Simulation summary

PBEsol run on GaAlPAs (R3m, no. 160) finished: entropy at 298.15 K = 107.40 J/(mol K)